Simulation summary

With PBE+D3(BJ), we obtain for 1T-hafnium disulphide a unit cell volume (Z = 1) of 64.95 Å³ and a volume per atom of 21.65 Å³.
With r2SCAN meta-GGA, we obtain for monoclinic Cu2TaO3 (space group #13) a unit cell volume of 941.8 Å³, a number of formula units Z of 12 and a volume per atom of 13.08 Å³.
Calculations on MgCo4In (space group F-43m) with r2SCAN meta-GGA yield a volume of the unit cell (Z = 4) of 328.6 Å³.
With r2SCAN meta-GGA, we obtain for orthorhombic CoSO4 (cobalt sulphate) (space group #63) a volume of the conventional unit cell of 266.2 Å³, a number of formula units Z of 4 and a volume per atom of 11.09 Å³.
With HSE06+D3, we obtain for SrBi2Te4 (space group R-3m) a volume of the conventional unit cell (hexagonal axes, 21 atoms) of 698.9 Å³ and a volume per atom of 33.28 Å³.
Calculations on cubic Sm4N (space group #221) with r2SCAN meta-GGA yield a conventional cell volume of 131.5 Å³ and a number of formula units Z of 1.
Calculations on Sr2LaCoMnO7 (space group Cm) with r²SCAN+U yield a volume of the conventional unit cell (Z = 2) of 295.7 Å³ and a volume per atom of 12.32 Å³.
With r²SCAN+rVV10, we obtain for KSn2I4Br (space group I4/mcm) a unit cell volume of 1146 Å³ and a number of atoms in the cell of 32.
Calculations on NaNbO3 (space group R3c) with DFT (PBE) yield a conventional cell volume (hexagonal axes) of 375.4 Å³ and a number of formula units Z of 6.
With r²SCAN+rVV10, we obtain for Ba2InGaO5 (space group Imma) a unit cell volume (Z = 4) of 560.9 Å³.
Calculations on orthorhombic AgSO4 (silver(II) sulphate) (space group #72) with r2SCAN meta-GGA yield a volume of the conventional unit cell (24 atoms) of 327.8 Å³.
Calculations on hexagonal BaNi3Au2 (space group #191) with r2SCAN meta-GGA yield a cell volume (6 atoms) of 107.9 Å³.
Calculations on monoclinic Zr4Zn2O (space group #12) with r2SCAN meta-GGA yield a cell volume of 245.6 Å³, a number of formula units Z of 2 and a volume per atom of 17.54 Å³.
With r2SCAN meta-GGA, we obtain for tetragonal ZrCu4Al8 (space group #139) a conventional cell volume (Z = 2) of 375.6 Å³.
Calculations on Ca2Au2O3 (space group P4/mmm) with r2SCAN meta-GGA yield a unit cell volume of 107.5 Å³ and a number of atoms in the cell of 7.
Calculations on trigonal Mg3CdO4 (space group #156) with AM05 yield a conventional cell volume (8 atoms) of 106.2 Å³.
Calculations on monoclinic ScSi (scandium monosilicide) (space group #11) with MACE-MPA-0 (machine-learned potential) yield a volume of the conventional unit cell (4 atoms) of 72.08 Å³.
With r²SCAN+D3(BJ)-ATM, we obtain for Ca2ThTe3S (space group Amm2) a unit cell volume of 478.0 Å³ and a number of atoms in the cell of 14.
With r2SCAN meta-GGA, we obtain for tetragonal CuGa5 (space group #140) a cell volume V of 398.6 Å³ and a number of atoms in the cell of 24.
With r2SCAN meta-GGA, we obtain for K3SiH7 (space group P4/mbm) a unit cell volume (22 atoms) of 304.4 Å³ and a volume per atom of 13.84 Å³.
With HSE06 hybrid DFT, we obtain for rhombohedral LiNbO3 (LN) (space group #160) a cell volume V (hexagonal axes, 15 atoms) of 184.4 Å³.
With DFT (PBE), we obtain for tetragonal BaSrZrSnO6 (space group #82) a unit cell volume (Z = 2) of 288.3 Å³ and a volume per atom of 14.41 Å³.
With PET-OMat-S (machine-learned potential), we obtain for tetragonal Ti2Ni3Al (space group #123) a conventional cell volume (6 atoms) of 78.68 Å³.
Calculations on CuS4 (space group P2) with DFT (PBE) yield a volume of the unit cell (20 atoms) of 639.4 Å³.
With SevenNet-0 (machine-learned potential), we obtain for hexagonal LaCrGe3 (space group #194) a unit cell volume (Z = 2) of 192.7 Å³.
Calculations on galena (PbS) (space group Fm-3m) with DFT (PBE) yield a unit cell volume (8 atoms) of 216.1 Å³ and a volume per atom of 27.02 Å³.
Calculations on tetragonal AgPb3 (space group #139) with DFT (PBE) yield a cell volume (Z = 2) of 229.3 Å³.
With r²SCAN+SOC, we obtain for TaW2Nb (space group Pm) a unit cell volume of 67.11 Å³ and a number of formula units Z of 1.
Calculations on tetragonal Ba2RuTaO6 (space group #123) with DFT (PBEsol) yield a conventional cell volume (10 atoms) of 131.6 Å³ and a volume per atom of 13.16 Å³.
Calculations on tetragonal CaBeSiS4 (space group #82) with DFT (PBE) yield a volume of the unit cell (14 atoms) of 296.9 Å³.
With MACE-MPA-0 (machine-learned potential), we obtain for tetragonal LuInOSe2 (space group #129) a unit cell volume of 213.1 Å³ and a number of atoms in the cell of 10.
Calculations on hexagonal TbAgPb (space group #186) with r2SCAN meta-GGA yield a volume of the unit cell of 148.7 Å³ and a number of atoms in the cell of 6.